First-principles data

CsRbPb2Sb2 (space group P3m1) by r²SCAN shifted to the HSE06 gap with spin–orbit coupling => refractive index at long wavelengths 3.75, electronic permittivity 14.1, refractive index at 589 nm 3.65, birefringence at long wavelengths 0.940, birefringence at 589 nm 0.978, onset of direct absorption at 1 per μm 0.38 eV